Simulation summary

formula  symmetry  functional  density of states N(E) averaged over approximately E$_{F}$ ± 0.4 eV [states/eV per atom]
hexagonal Cd5 Mg1  P$\bar{6}$2m  PBE  0.272
tetragonal In1 Sn1  P4/mmm  r2SCAN+rVV10  0.497